FeCoAl2 in P4/mmm; DFT-r2SCAN; plasma frequency 4.63 eV; r.m.s. Fermi speed 4.72 ×10⁵ m/s; figure of merit ρ0λ 11.4 ×10⁻¹⁶ Ω m²; minimum unscreened plasma frequency 4.38 eV; highest plasma frequency ωp in any direction 5.09 eV; ρ0λ along the best axis 8.99 ×10⁻¹⁶ Ω m²
La6Ge2SiSe3 in C2/m; r2SCAN+rVV10; plasma frequency 1.18 eV; r.m.s. Fermi speed 3.27 ×10⁵ m/s; figure of merit ρ0λ 127 ×10⁻¹⁶ Ω m²; minimum unscreened plasma frequency 0.96 eV; highest plasma frequency ωp in any direction 1.30 eV; ρ0λ along the best axis 107 ×10⁻¹⁶ Ω m²
monoclinic Au6CuPd2 in C2/m, monoclinic; DFT-r2SCAN; plasma frequency 6.42 eV; r.m.s. Fermi speed 9.61 ×10⁵ m/s; figure of merit ρ0λ 11.9 ×10⁻¹⁶ Ω m²; minimum unscreened plasma frequency 6.06 eV; highest plasma frequency ωp in any direction 6.86 eV; ρ0λ along the best axis 10.6 ×10⁻¹⁶ Ω m²
orthorhombic FrCm2Cl8 in Cmmm, orthorhombic; r2SCAN+rVV10; plasma frequency 2.17 eV; r.m.s. Fermi speed 10.8 ×10⁵ m/s; figure of merit ρ0λ 113 ×10⁻¹⁶ Ω m²; minimum unscreened plasma frequency 0.03 eV; highest plasma frequency ωp in any direction 3.75 eV; ρ0λ along the best axis 37.7 ×10⁻¹⁶ Ω m²
MnNi3 in C2/m; DFT-r2SCAN; plasma frequency 5.83 eV; r.m.s. Fermi speed 4.41 ×10⁵ m/s; figure of merit ρ0λ 8.34 ×10⁻¹⁶ Ω m²; minimum unscreened plasma frequency 5.20 eV; highest plasma frequency ωp in any direction 6.54 eV; ρ0λ along the best axis 5.85 ×10⁻¹⁶ Ω m²
Y3TiPt12 in P4/mmm; DFT-r2SCAN; plasma frequency 3.55 eV; r.m.s. Fermi speed 3.65 ×10⁵ m/s; figure of merit ρ0λ 16.5 ×10⁻¹⁶ Ω m²; minimum unscreened plasma frequency 2.91 eV; highest plasma frequency ωp in any direction 3.84 eV; ρ0λ along the best axis 13.9 ×10⁻¹⁶ Ω m²
orthorhombic Pt2Pd10La in Fmmm, orthorhombic; DFT-r2SCAN; plasma frequency 3.20 eV; r.m.s. Fermi speed 2.40 ×10⁵ m/s; figure of merit ρ0λ 13.0 ×10⁻¹⁶ Ω m²; minimum unscreened plasma frequency 2.73 eV; highest plasma frequency ωp in any direction 3.88 eV; ρ0λ along the best axis 8.98 ×10⁻¹⁶ Ω m²
tetragonal ZnPd3Ba2Sb4 in P-4m2, tetragonal; r2SCAN+rVV10; plasma frequency 3.62 eV; r.m.s. Fermi speed 5.84 ×10⁵ m/s; figure of merit ρ0λ 23.2 ×10⁻¹⁶ Ω m²; minimum unscreened plasma frequency 2.22 eV; highest plasma frequency ωp in any direction 4.15 eV; ρ0λ along the best axis 18.0 ×10⁻¹⁶ Ω m²
orthorhombic Ga5Ni2Sr in Immm, orthorhombic; DFT-r2SCAN; plasma frequency 4.68 eV; r.m.s. Fermi speed 7.54 ×10⁵ m/s; figure of merit ρ0λ 17.9 ×10⁻¹⁶ Ω m²; minimum unscreened plasma frequency 4.01 eV; highest plasma frequency ωp in any direction 5.53 eV; ρ0λ along the best axis 13.2 ×10⁻¹⁶ Ω m²
HfNb2Pd in P4mm; DFT-r2SCAN; plasma frequency 4.52 eV; r.m.s. Fermi speed 4.28 ×10⁵ m/s; figure of merit ρ0λ 11.0 ×10⁻¹⁶ Ω m²; minimum unscreened plasma frequency 3.77 eV; highest plasma frequency ωp in any direction 4.86 eV; ρ0λ along the best axis 9.51 ×10⁻¹⁶ Ω m²
tetragonal AgCuBaSb2 in P4/nmm, tetragonal; r2SCAN+rVV10; plasma frequency 4.20 eV; r.m.s. Fermi speed 6.96 ×10⁵ m/s; figure of merit ρ0λ 21.2 ×10⁻¹⁶ Ω m²; minimum unscreened plasma frequency 2.33 eV; highest plasma frequency ωp in any direction 4.87 eV; ρ0λ along the best axis 16.0 ×10⁻¹⁶ Ω m²
tetragonal Pt12FeMn3 in P4/mmm, tetragonal; DFT-r2SCAN; plasma frequency 5.15 eV; r.m.s. Fermi speed 4.73 ×10⁵ m/s; figure of merit ρ0λ 9.95 ×10⁻¹⁶ Ω m²; minimum unscreened plasma frequency 4.90 eV; highest plasma frequency ωp in any direction 5.27 eV; ρ0λ along the best axis 9.56 ×10⁻¹⁶ Ω m²